We ran r²SCAN+rVV10 on CuSn(NH3)2(OH)6 in P-1 and found that its elastic constant C11 is 83.8 GPa, its elastic constant C12 is 23.3 GPa, its elastic constant C13 is 21.7 GPa, its elastic constant C22 is 83.3 GPa, its elastic constant C23 is 27.4 GPa and its elastic constant C33 is 81.7 GPa.
When WSe6ICl6 in P-1 is calculated with r²SCAN+U+rVV10, the elastic constant C45 is 1.1 GPa, the elastic constant C46 is 1.4 GPa and the elastic constant C56 is -1.1 GPa.
When Be2GeSiP4 in I-4, no. 82 is calculated with r²SCAN, the elastic constant C11 is 168 GPa, the elastic constant C12 is 57.6 GPa, the elastic constant C13 is 58.7 GPa, the elastic constant C33 is 172 GPa, the elastic constant C44 is 88.6 GPa and the elastic constant C66 is 88.0 GPa.
We ran r²SCAN+rVV10 on La4IrPtSe2 in P2/m, no. 10 and found that its elastic constant C44 is 24.1 GPa, its elastic constant C55 is 26.4 GPa, its elastic constant C66 is 33.9 GPa, its elastic constant C15 is -11.3 GPa, its elastic constant C25 is 9.8 GPa and its elastic constant C35 is 0.1 GPa.
When Ca2Pd6Ge in C2/m is calculated with r²SCAN, the elastic constant C46 is -3.6 GPa.
We ran r²SCAN on cubic antiperovskite Ca3PN and found that its elastic constant C11 is 161 GPa, its elastic constant C12 is 22.4 GPa and its elastic constant C44 is 51.6 GPa.
When TiIrPdGa in I-4m2, no. 119 is calculated with r²SCAN, the elastic constant C11 is 275 GPa, the elastic constant C12 is 192 GPa, the elastic constant C13 is 167 GPa, the elastic constant C33 is 325 GPa, the elastic constant C44 is 89.4 GPa and the elastic constant C66 is 156 GPa.
When BaCo2(P2O7)2 in P-1, no. 2 is calculated with r²SCAN+U, the elastic constant C11 is 95.0 GPa, the elastic constant C12 is 25.4 GPa, the elastic constant C13 is 51.5 GPa, the elastic constant C22 is 148 GPa, the elastic constant C23 is 22.6 GPa and the elastic constant C33 is 80.9 GPa.